Computed values

compound & symmetry & functional & remark & result \\
\hline
Mg2Mn2SiGe & Imma & rev-vdW-DF2 & not the ground state & cell volume 376.0 Å³; number of atoms in the cell 24; volume per atom 15.66 Å³ \\
CaAl$_{2}$Bi$_{2}$ & No. 166 & PET-OMAD-S (machine-learned potential) & - & cell volume (hexagonal axes, 15 atoms) 446.7 Å³ \\
TeO$_{2}$ & No. 5 & PET-OMat-S (machine-learned potential) & - & cell volume (12 atoms) 198.8 Å³; volume per atom 16.57 Å³ \\
Ca$_{3}$LaCd$_{4}$Si$_{4}$ & No. 12 & DFT (PBEsol) & - & cell volume (Z = 2) 543.9 Å³; volume per atom 22.66 Å³ \\
PtFe & No. 221 & DFT (LDA) & not the ground state & cell volume 26.48 Å³; number of formula units Z 1 \\
Be4SiC3N8 & C2 & SG4 & - & cell volume 211.8 Å³; number of atoms in the cell 32; volume per atom 6.618 Å³ \\
SrAuZn2Sn & I4mm & DFT (r2SCAN) & - & cell volume (Z = 2) 226.5 Å³ \\
thortveitite-type Cd$_{2}$V$_{2}$O$_{7}$ & - & DFT (r2SCAN) & - & cell volume (22 atoms) 312.1 Å³ \\
La$_{2}$Pd$_{4}$ZnSi$_{3}$ & No. 115 & DFT (r2SCAN) & - & cell volume (10 atoms) 185.5 Å³ \\
C$_{3}$H$_{12}$GaN & No. 160 & r²SCAN+D4 & - & cell volume (hexagonal axes, 51 atoms) 472.0 Å³; volume per atom 9.256 Å³ \\
MnZn$_{2}$CoSe$_{4}$ & No. 111 & MACE-MPA-0 (machine-learned potential) & doubtful: it relaxed to a cell whose proportions differ from the given one's by over 8% & cell volume 185.2 Å³; number of atoms in the cell 8 \\
LiFeO$_{2}$ & No. 227 & r²SCAN+U & - & cell volume 584.3 Å³; number of atoms in the cell 64 \\
CdSc$_{2}$Ag & No. 123 & MS2 & - & cell volume 82.57 Å³; number of atoms in the cell 4 \\
LaIr$_{2}$Si$_{2}$ & No. 129 & DFT (r2SCAN) & - & cell volume (10 atoms) 176.3 Å³ \\
IrCoSi & No. 129 & MACE-MPA-0 (machine-learned potential) & - & cell volume 73.51 Å³; number of atoms in the cell 6 \\
Sr$_{2}$TlInBrCl$_{5}$ & No. 1 & MACE-MPA-0 (machine-learned potential) & - & cell volume (Z = 1) 360.2 Å³ \\
MgCd$_{2}$ZnTe$_{4}$ & No. 8 & PET-OMat-S (machine-learned potential) & - & cell volume 546.1 Å³; number of atoms in the cell 16; volume per atom 34.13 Å³ \\
cubic CsPbBr3 & Pm-3m & DFT (PBEsol) & - & cell volume 202.6 Å³; number of atoms in the cell 5; volume per atom 40.53 Å³ \\
Mg$_{3}$PbO & No. 221 & r²SCAN+rVV10 & - & cell volume 82.85 Å³; number of atoms in the cell 5 \\
WSiO$_{5}$ & No. 15 & hybrid DFT (HSE06) & - & cell volume 355.0 Å³; number of formula units Z 4 \\
ordered ZnSe$_{0.5}$Te$_{0.5}$ & No. 160 & DFT (PBEsol) & - & cell volume (hexagonal axes) 300.8 Å³; number of atoms in the cell 12 \\
Cs$_{3}$HgCd$_{2}$Br$_{9}$ & No. 164 & r²SCAN+rVV10 & - & cell volume (15 atoms) 502.6 Å³ \\
Na$_{2}$MoO$_{4}$ & No. 227 & DFT (PBEsol) & - & cell volume (56 atoms) 751.0 Å³ \\
Li$_{4}$RhH$_{4}$ & No. 87 & DFT (PBE) & - & cell volume 162.0 Å³; number of atoms in the cell 18 \\
NaScSe$_{2}$ & No. 166 & DFT (r2SCAN) & - & cell volume (hexagonal axes, 12 atoms) 274.7 Å³; volume per atom 22.89 Å³ \\
Mg$_{3}$AuZn$_{2}$ & No. 123 & DFT (r2SCAN) & - & cell volume (6 atoms) 104.4 Å³ \\
ThAlGa$_{3}$BaN$_{6}$ & P1 & DFT (r2SCAN) & - & cell volume 168.2 Å³; number of formula units Z 1; volume per atom 14.02 Å³ \\
monoclinic ZrO$_{2}$ & No. 14 & DFT (PBEsol) & doubtful: two programs disagree under PBEsol & cell volume (12 atoms) 139.5 Å³; volume per atom 11.63 Å³ \\
BaHgSiTe$_{4}$ & No. 23 & DFT (r2SCAN) & - & cell volume 512.1 Å³; number of atoms in the cell 14 \\
SrMgO$_{2}$ & No. 129 & DFT (r2SCAN) & - & cell volume (8 atoms) 109.3 Å³ \\
Cs2KMoCl6 & Fm-3m & DFT (r2SCAN) & - & cell volume 1272 Å³; number of formula units Z 4 \\
BaCdMoWO$_{8}$ & No. 82 & DFT (PBEsol) & - & cell volume (24 atoms) 342.5 Å³ \\